Calculated properties

HfSe3 [P21/m] / HSE06 / theoretical band gap 0.95 eV [experiment: optical gap = 1.02 eV (ZrSe3 type, diffuse reflectance spectroscopy)]
ordered In₀.₂₅Al₀.₇₅As [P2/m], at 5 GPa / rev-vdW-DF2 / theoretical band gap 0.00 eV